Simulation summary

| crystal | symmetry | method | result |
|---|---|---|---|
| Ba3Rh2MoO9 | P63/mmc | r2SCAN | C11 234 GPa; C12 93.8 GPa; C13 99.0 GPa; C33 250 GPa; C44 51.9 GPa |
| α-CaZn₂(PO₄)₂ | - | r2SCAN | C44 32.1 GPa; C55 38.5 GPa; C66 35.6 GPa; C14 -15.2 GPa; C15 -2.3 GPa; C16 -2.8 GPa |
| Mg₂FePd₉ | P4/mmm, No. 123 | r2SCAN | C11 186 GPa; C12 140 GPa; C13 136 GPa; C33 188 GPa; C44 74.6 GPa; C66 74.1 GPa |
| Sr₃Pd₄Si₂ | C2/m, No. 12 | r2SCAN | C11 90.3 GPa; C12 51.2 GPa; C13 43.8 GPa; C22 127 GPa; C23 64.4 GPa; C33 98.9 GPa |
| C₉H₁₀N₃O₉Sm | P1̄, No. 2 | r²SCAN+rVV10 | C24 -2.4 GPa; C25 -0.6 GPa; C26 12.1 GPa; C34 -2.5 GPa; C35 -2.5 GPa; C36 3.5 GPa |
| VAuAl | P4/nmm, No. 129 | r2SCAN | C11 153 GPa; C12 94.9 GPa; C13 97.5 GPa; C33 203 GPa; C44 62.3 GPa; C66 84.0 GPa |
| Y10In3Sn3 | P-62m | r2SCAN | C11 138 GPa; C12 34.0 GPa; C13 29.3 GPa; C33 96.2 GPa; C44 39.5 GPa |
| LiUO₂(AsO₄)·4H₂O | P4/n, No. 85 | r²SCAN+rVV10 | C11 87.3 GPa; C12 7.0 GPa; C13 19.6 GPa; C33 38.8 GPa; C44 6.6 GPa; C66 14.1 GPa |